Computed values

| formula | space group | theory | remark | result |
|---|---|---|---|---|
| iron vanadate (FeVO4) | P31c | r2SCAN+U | - | total magnetic moment 0.00 μB/formula unit |
| B2 iron monoaluminide | - | HSE06 | other calculations of this phase find no net moment | total magnetic moment per formula unit 2.49 μB |